First-principles data

Crystal	Space group	Theory	Electronic DOS in a window of about ±0.2 eV centered on the Fermi energy [states/eV per atom]	Mean Fermi velocity ⟨vF⟩ [10⁵ m/s]
Nb2Sn	I4/mmm	HSE06	0.310	6.110